DFT results

When Rb2(N3)I (P4/mbm) is calculated with r²SCAN+rVV10, the vibrational entropy at 50 K is 43.8 J/(mol K), the vibrational entropy at 100 K is 101.4 J/(mol K), the vibrational entropy at 200 K is 175.2 J/(mol K), the vibrational entropy at 298 K is 222.6 J/(mol K), the vibrational entropy at 600 K is 312.0 J/(mol K) and the vibrational entropy at 1000 K is 382.8 J/(mol K).

When CaGa2Te4 (Cccm) is calculated with r²SCAN+rVV10, the vibrational entropy at 50 K is 51.1 J/(mol K), the vibrational entropy at 100 K is 126.7 J/(mol K), the vibrational entropy at 200 K is 231.0 J/(mol K), the vibrational entropy at 298 K is 296.8 J/(mol K), the vibrational entropy at 600 K is 417.2 J/(mol K) and the vibrational entropy at 1000 K is 505.4 J/(mol K).

When Sr2ErRuO6 (P21/c) is calculated with r2SCAN meta-GGA, the vibrational entropy at 50 K is 18 J/(mol K), the vibrational entropy at 100 K is 65 J/(mol K), the vibrational entropy at 200 K is 158 J/(mol K), the vibrational entropy at 298 K is 233 J/(mol K), the vibrational entropy at 600 K is 387 J/(mol K) and the vibrational entropy at 1000 K is 510 J/(mol K).

We ran r2SCAN meta-GGA on AlSiO3 (P-31m) and found that its vibrational entropy at 50 K is 1.0 J/(mol K), its vibrational entropy at 100 K is 6.0 J/(mol K), its vibrational entropy at 200 K is 27.5 J/(mol K), its vibrational entropy at 298 K is 53.0 J/(mol K), its vibrational entropy at 600 K is 119.0 J/(mol K) and its vibrational entropy at 1000 K is 177.0 J/(mol K).

We ran r2SCAN meta-GGA on hexagonal diamond Si and found that its vibrational entropy at 50 K is 0.7 J/(mol K), its vibrational entropy at 100 K is 3.8 J/(mol K), its vibrational entropy at 200 K is 11.7 J/(mol K), its vibrational entropy at 298 K is 18.8 J/(mol K), its vibrational entropy at 600 K is 34.1 J/(mol K) and its vibrational entropy at 1000 K is 46.3 J/(mol K). When Si (Fd-3m) is measured, the standard entropy is 18.7 J/(mol K) (298.2 K, heat capacity integration).

When Tb7MnI12 (R-3) is calculated with r²SCAN+rVV10, the vibrational entropy at 50 K is 208 J/(mol K), the vibrational entropy at 100 K is 462 J/(mol K), the vibrational entropy at 200 K is 778 J/(mol K), the vibrational entropy at 298 K is 972 J/(mol K), the vibrational entropy at 600 K is 1316 J/(mol K) and the vibrational entropy at 1000 K is 1570 J/(mol K).

When Ba(OH)Br·2H2O (P4/nmm) is calculated with r²SCAN+rVV10, the vibrational entropy at 50 K is 22 J/(mol K), the vibrational entropy at 100 K is 63 J/(mol K), the vibrational entropy at 200 K is 130 J/(mol K), the vibrational entropy at 298 K is 181 J/(mol K), the vibrational entropy at 600 K is 290 J/(mol K) and the vibrational entropy at 1000 K is 387 J/(mol K).

We ran r2SCAN meta-GGA on CsAs4F13 (I-4) and found that its vibrational entropy at 50 K is 106 J/(mol K), its vibrational entropy at 100 K is 239 J/(mol K), its vibrational entropy at 200 K is 436 J/(mol K), its vibrational entropy at 298 K is 578 J/(mol K), its vibrational entropy at 600 K is 862 J/(mol K) and its vibrational entropy at 1000 K is 1084 J/(mol K).

When Cu2F5 (C2/c) is calculated with r2SCAN meta-GGA, the vibrational entropy at 50 K is 8.4 J/(mol K), the vibrational entropy at 100 K is 37.1 J/(mol K), the vibrational entropy at 200 K is 103.6 J/(mol K), the vibrational entropy at 298 K is 157.5 J/(mol K), the vibrational entropy at 600 K is 268.8 J/(mol K) and the vibrational entropy at 1000 K is 355.6 J/(mol K).

When LaNi2P2 (I4/mmm) is calculated with r2SCAN meta-GGA, the vibrational entropy at 50 K is 15.0 J/(mol K), the vibrational entropy at 100 K is 51.0 J/(mol K), the vibrational entropy at 200 K is 112.5 J/(mol K), the vibrational entropy at 298 K is 156.5 J/(mol K), the vibrational entropy at 600 K is 239.5 J/(mol K) and the vibrational entropy at 1000 K is 302.5 J/(mol K).

We ran r²SCAN+U on Sr3MnTiO7 (I4mm) and found that its vibrational entropy at 50 K is 13 J/(mol K), its vibrational entropy at 100 K is 60 J/(mol K), its vibrational entropy at 200 K is 167 J/(mol K), its vibrational entropy at 298 K is 256 J/(mol K), its vibrational entropy at 600 K is 442 J/(mol K) and its vibrational entropy at 1000 K is 589 J/(mol K).

We ran r²SCAN+U on Zn2Mn(PO4)2 (P21/c) and found that its vibrational entropy at 50 K is 20 J/(mol K), its vibrational entropy at 100 K is 68 J/(mol K), its vibrational entropy at 200 K is 164 J/(mol K), its vibrational entropy at 298 K is 244 J/(mol K), its vibrational entropy at 600 K is 422 J/(mol K) and its vibrational entropy at 1000 K is 575 J/(mol K).